Formula	Space group	Functional	Result
Al3AsP2O12	No. 5	MACE-MPA-0 (machine-learned potential)	volume of the conventional unit cell 513.2 Å³; number of formula units Z 2
gamma-lithium aluminum oxide	-	PBE	volume of the conventional unit cell 174.2 Å³; number of formula units Z 4
SrV2P2	No. 139	PBE	volume of the conventional unit cell (10 atoms) 183.7 Å³
Ag3C3N3Te2S	No. 8	LDA	volume of the conventional unit cell 598.7 Å³; number of atoms in the cell 24
Y3H4Cl2	No. 164	PBE	volume of the conventional unit cell (9 atoms) 158.4 Å³
Nb2Ru2CN	Pm	r²SCAN+SOC	volume of the conventional unit cell (6 atoms) 75.44 Å³
NaNb3O8	C2/c	HISS	volume of the conventional unit cell 576.5 Å³; number of formula units Z 4
NaLaS2	Cm	r2SCAN	volume of the conventional unit cell (24 atoms) 610.6 Å³
Mo7Mn	No. 229	r2SCAN	volume of the conventional unit cell 245.6 Å³; number of atoms in the cell 16; volume per atom 15.35 Å³
CdZn2(PO4)2	No. 2	r2SCAN	volume of the conventional unit cell (Z = 1) 152.6 Å³
Rh3Te3BrCl2	C2/m	r²SCAN+rVV10	volume of the conventional unit cell (36 atoms) 863.6 Å³
AgCuIn2SeSTe2	P1	HSE06	volume of the conventional unit cell (Z = 1) 227.0 Å³; volume per atom 28.38 Å³